First-principles data

MoSi (Pm-3m)
functional: DFT (LDA)
conventional cell volume (Z = 1): 27.20 Å³

EuAgMo$_2$O$_8$ (europium silver molybdenum oxide) (I$\bar{4}$)
functional: DFT (r2SCAN)
volume of the conventional unit cell: 316.6 Å³
number of formula units Z: 2

Ni$_6$AlS$_2$ (nickel aluminum sulfide) (I4mm)
functional: PET-OMat-S (machine-learned potential)
cell volume V: 223.1 Å³
number of formula units Z: 2

FeB-type TiSi (Pnma)
functional: DFT (LDA)
volume of the conventional unit cell: 113.2 Å³
number of atoms in the cell: 8

Y-Pt-Zn compound Y$_2$PtZn (Fm$\bar{3}$m)
functional: DFT (r2SCAN)
cell volume: 346.9 Å³
number of formula units Z: 4

TiNbCAs (P-6m2)
functional: DFT (PBEsol)
unit-cell volume: 107.4 Å³
number of formula units Z: 2

BaInAlTe4 (P4/nbm)
functional: DFT (r2SCAN)
unit cell volume: 535.2 Å³
number of formula units Z: 2
volume per atom: 38.23 Å³

LaMg$_2$AsS$_5$ (C2)
functional: r²SCAN+rVV10
volume of the unit cell: 2978 Å³
number of formula units Z: 16

AlPSiS (P3m1)
functional: optB88-vdW
conventional cell volume: 85.83 Å³
number of formula units Z: 1

FeBiO$_3$ (iron bismuth oxide) (Pm$\bar{3}$m)
functional: PET-OMat-S (machine-learned potential)
remark: not the ground state
unit-cell volume (5 atoms): 61.05 Å³

Co5PtAl2 (Amm2)
functional: DFT (PBEsol)
conventional cell volume: 186.5 Å³
number of atoms in the cell: 16

Si$_3$Ge$_5$ (Pm)
functional: GFN1-xTB (tight binding)
volume of the unit cell (16 atoms): 374.8 Å³
volume per atom: 23.43 Å³

Y-Cu-Ga-Al compound YCuGa$_2$Al$_4$ (P4/mmm)
functional: SCAN+rVV10
unit cell volume: 139.3 Å³
number of formula units Z: 1

In$_7$Ge$_3$ (indium germanide) (P2$_1$/m)
functional: DFT (r2SCAN)
volume of the conventional unit cell: 2046 Å³
number of formula units Z: 8
volume per atom: 25.58 Å³

TaNbC$_2$ (tantalum niobium carbide) (P$\bar{6}$m2)
functional: DFT (PBE)
unit-cell volume: 91.91 Å³
number of formula units Z: 2

Cu$_2$SnF$_8$ (copper tin fluoride) (C2/m)
functional: r²SCAN+U
unit cell volume (22 atoms): 273.0 Å³
volume per atom: 12.41 Å³

Cd$_2$GeO$_4$ (I$\bar{4}$2m)
functional: OFR2
cell volume V (Z = 2): 225.5 Å³

Zn2TeS (Cm)
functional: r²SCAN+rVV10
unit cell volume: 374.6 Å³
number of formula units Z: 4

Ba-Hg compound BaHg$_2$ (Imma)
functional: DFT (PBEsol)
cell volume (Z = 4): 356.5 Å³

Ca-Sc-Ag compound CaScAg$_4$ (Cmmm)
functional: DFT (r2SCAN)
conventional cell volume (Z = 2): 240.2 Å³
volume per atom: 20.02 Å³

Y$_6$ScInN$_8$ (yttrium scandium indium nitride) (C2/m)
functional: SevenNet-0 (machine-learned potential)
volume of the unit cell: 455.7 Å³
number of formula units Z: 2
volume per atom: 14.24 Å³

Al$_3$NPAs (P3m1)
functional: SevenNet-l3i5 (machine-learned potential)
unit cell volume: 215.3 Å³
number of formula units Z: 2

Sr2YScAu4Zn4 (C2/m)
functional: SevenNet-l3i5 (machine-learned potential)
cell volume: 549.8 Å³
number of formula units Z: 2
volume per atom: 22.91 Å³

BaZnGe (barium zinc germanide) (P6$_3$/mmc)
functional: DFT (r2SCAN)
unit cell volume (Z = 2): 165.6 Å³
volume per atom: 27.60 Å³